DFT results

formula; space group; case; theory; remark; result
SrCa2MoN4; Pbca; -; DFT (r2SCAN); -; "formation energy relative to the convex hull 0.0 meV/atom; cohesive energy (E_coh) 5.04 eV atom⁻¹; density 4.02 g/cm^3"
Nb₅Se₃Sb; I4/m; random solid solution; DFT (r2SCAN); -; "alloy mixing energy E_mix 7.1 meV/atom; regular-solution interaction parameter 0.085 eV per shared site; density 7.73 g/cm^3; departure of the cell volume from Vegard's law (positive if larger) 0.4 %"
Sr4Au2N; I4/mmm; (100) surface, 7.6 Å film; DFT (r2SCAN); -; workfunction 2.52 eV
(100)-oriented Li₄OBr₂ surface; I4/mmm; 3.9 Å film; WC; doubtful: it includes the strain energy of another functional's geometry; surface energy per unit area 0.36 J/m²
Na2BeGeTe4; I-4; -; r2SCAN+rVV10; -; "calculated direct band gap 1.62 eV; calculated band gap including spin-orbit coupling 1.02 eV"
intermetallic MgHg₂; I4/mmm; -; DFT (r2SCAN); -; incompressibility 51 GPa
Ti on CdZnTe2(110); -; -; r2SCAN with HSE06 band edges; "this method failed a lab check: a barrier's change between two contacts on one III–V crystal; this method failed a lab check: a barrier's change between two nitrides or other such compounds on Si or Ge"; "n-SBH 0.101 eV; p-SBH 1.38 eV"
Gd3GaO; Pm-3m; -; DFT (r2SCAN); "not the ground state; without LO-TO splitting"; highest Γ-point phonon frequency 362 cm⁻¹
Cs₄Fe₂O₅ (cesium iron oxide); C2/c; -; r2SCAN+U; -; "dE_g/dP 34.4 meV/GPa; calculated hydrostatic deformation potential of the gap (dE_g/dlnV) -1.20 eV; calculated volume deformation potential of the minimum direct band gap -1.10 eV; normalized volume derivative of the magnetic moment, (V/M)(dM/dV) 0.06; B 35.0 GPa"
Mn5Ga2Al; I4/mmm; -; DFT (r2SCAN); -; "maximum local moment m_max 3.81 Bohr magnetons; saturation magnetic polarisation Js 0.00 T; unsigned degree of spin polarisation at EF 0.00 %; magnetic energy difference ΔE = E_other − EFM (lowest-energy other order) -67 meV per magnetic atom"
intermetallic Sc₂Cu₂Bi; P4/mbm; -; DFT (r2SCAN); -; "λ at the reflectance dip 610 nm; R at the reflectance dip 50 %"
PdSiS2Se; C2/m; -; HSE12s; -; calculated minimum direct energy gap 2.513 eV